Calculated properties

At the r2SCAN meta-GGA level, LiScS2 (space group R-3m) (at 300 K) shows a lattice thermal conductivity κ_L of an individual 100 nm crystallite along the a axis of 5.7 W/m·K, a b-axis κ_ph within one 100 nm crystallite of 5.7 W/m·K and a c-axis lattice thermal conductivity of a single 100 nm grain of 1.8 W/m·K.

At the r2SCAN meta-GGA level, tetragonal Mg2CeH7 (space group P41212) (at T = 300 K) shows a lattice thermal conductivity κ_L of an individual 100 nm crystallite along the a axis of 4.1 W/m·K, a b-axis κ_ph within one 100 nm crystallite of 4.1 W/m·K and a c-axis lattice thermal conductivity of a single 100 nm grain of 3.4 W/m·K.

According to r2SCAN+U, AlCrSbO6 (space group P42nm) (at 300 K) has a lattice thermal conductivity κ_L of an individual 100 nm crystallite along the a axis of 11 W/m·K, a b-axis κ_ph within one 100 nm crystallite of 11 W/m·K and a c-axis lattice thermal conductivity of a single 100 nm grain of 9.8 W/m·K.

According to r2SCAN+U, monoclinic MoMnSr2O6 (at T = 300 K) has a lattice thermal conductivity κ_L of an individual 100 nm crystallite along the a axis of 1.9 W/m·K, a b-axis κ_ph within one 100 nm crystallite of 1.9 W/m·K and a c-axis lattice thermal conductivity of a single 100 nm grain of 2.1 W/m·K.

According to r2SCAN meta-GGA, Zr2O(AsO4)2 (space group C2/m) (at 600 K) has a lattice thermal conductivity κ_L of an individual 100 nm crystallite along the a axis of 1.4 W/m·K, a b-axis κ_ph within one 100 nm crystallite of 2.4 W/m·K and a c-axis lattice thermal conductivity of a single 100 nm grain of 1.6 W/m·K.

At the r2SCAN+U level, olivine-type nickel(III) phosphate (at T = 300 K) shows a lattice thermal conductivity κ_L of an individual 100 nm crystallite along the a axis of 4.3 W/m·K, a b-axis κ_ph within one 100 nm crystallite of 5.3 W/m·K and a c-axis lattice thermal conductivity of a single 100 nm grain of 5.0 W/m·K.

According to r2SCAN+rVV10, trigonal MoWSe2S2 (space group P3m1) (at T = 300 K) has a lattice thermal conductivity κ_L of an individual 100 nm crystallite along the a axis of 30 W/m·K, a b-axis κ_ph within one 100 nm crystallite of 30 W/m·K and a c-axis lattice thermal conductivity of a single 100 nm grain of 0.31 W/m·K.

According to r2SCAN+U, NiSeO3 (space group Pnma) (at 300 K) has a lattice thermal conductivity κ_L of an individual 100 nm crystallite along the a axis of 4.7 W/m·K, a b-axis κ_ph within one 100 nm crystallite of 5.3 W/m·K and a c-axis lattice thermal conductivity of a single 100 nm grain of 5.4 W/m·K.